Simulation summary

r2SCAN+rVV10 predicts that tetragonal Tl₃TaSe₂S₂ [P4̄2₁m] has a conventional cell volume of 469.6 Å³ and a number of formula units Z of 2. WC gives tetragonal CsNaHgTe₂ (cesium sodium mercury telluride) [I4̄m2] a conventional cell volume (Z = 2) of 347.2 Å³. SevenNet-l3i5+D3(BJ) (machine-learned potential) predicts that C6HI2N3O6 [C2] has a conventional cell volume of 537.2 Å³, a number of formula units Z of 2 and a volume per atom of 14.92 Å³. r2SCANh gives monoclinic Ba₂₃SnN₈F₂₄ [Cm] a conventional cell volume of 2531 Å³ and a number of atoms in the cell of 112. DFT (r2SCAN) gives tetragonal NdPt₃B (neodymium platinum boride) [P4mm] a conventional cell volume (Z = 1) of 82.10 Å³. GFN1-xTB (tight binding) predicts that monoclinic AlIn₂GaP₄ (aluminum indium gallium phosphide) [Pm] has a conventional cell volume of 190.7 Å³ and a number of formula units Z of 1. PET-MAD-S 1.6 (machine-learned potential) predicts that CsNbS2 [P-6m2] has a conventional cell volume of 90.49 Å³, a number of formula units Z of 1 and a volume per atom of 22.62 Å³. r2SCAN+rVV10 predicts that cubic CrTe₂ (chromium ditelluride) [Pa3̄] has a conventional cell volume (12 atoms) of 297.0 Å³ and a volume per atom of 24.75 Å³. r2SCAN+rVV10 gives trigonal Sr₄Ag₂C₆Se₅ [P321] a conventional cell volume of 350.5 Å³ and a number of atoms in the cell of 17. MACE-MPA-0 (machine-learned potential) predicts that tetragonal Ag₅PO₄Se [P4/nmm] has a conventional cell volume of 361.8 Å³, a number of formula units Z of 2 and a volume per atom of 16.45 Å³. r2SCAN+D3 gives monoclinic Na₂CdGe₂Se₆ [Cc] a conventional cell volume (Z = 4) of 1190 Å³. DFT (r2SCAN) gives tetragonal V-Mo-Mn compound V₃MoMn₂ [P4/mmm] a conventional cell volume (6 atoms) of 82.08 Å³. PET-MAD-S 1.6 (machine-learned potential) predicts that LiAg2Cd [Fm-3m] has a conventional cell volume of 279.6 Å³ and a number of atoms in the cell of 16. GAM gives rhombohedral KBiSeTe [R3m] a conventional cell volume (hexagonal axes) of 438.3 Å³, a number of atoms in the cell of 12 and a volume per atom of 36.52 Å³. B3LYP gives scheelite-type BaWO4 [I41/a] a conventional cell volume of 421.0 Å³, a number of formula units Z of 4 and a volume per atom of 17.54 Å³. PET-MAD-S 1.6 (machine-learned potential) gives monoclinic Mg₃CdZn₂Te₆ (magnesium cadmium zinc telluride) [Cm] a conventional cell volume (24 atoms) of 771.6 Å³ and a volume per atom of 32.15 Å³. r2SCAN+D4 predicts that orthorhombic BiF₅ (bismuth pentafluoride) [Pmmn] has a conventional cell volume of 175.1 Å³, a number of atoms in the cell of 12 and a volume per atom of 14.59 Å³. hybrid DFT (HSE06) gives monoclinic ZnCrO(PO₄) [C2/c] a conventional cell volume (32 atoms) of 360.3 Å³. DFT (LDA) predicts that orthorhombic Pb₃SO₆ [Cmcm] has a conventional cell volume of 681.5 Å³ and a number of atoms in the cell of 40. r2SCAN+rVV10 gives Eu2PBr2 [P-3m1] a conventional cell volume (5 atoms) of 151.5 Å³. DFT (r2SCAN) predicts that orthorhombic LaYC₂ (lanthanum yttrium carbide) [Pmn2₁] has a conventional cell volume of 167.9 Å³ and a number of formula units Z of 2. HSEsol predicts that ZnHfN2 [P3m1] has a conventional cell volume (4 atoms) of 47.28 Å³. hybrid DFT (HSE06) gives hexagonal Ta₅NbN₆ (tantalum niobium nitride) [P6̄2m] a conventional cell volume (Z = 1) of 125.9 Å³ and a volume per atom of 10.49 Å³. MACE-MPA-0 (machine-learned potential) gives monoclinic Al₄SiO₈ [C2/m] a conventional cell volume of 254.8 Å³ and a number of formula units Z of 2.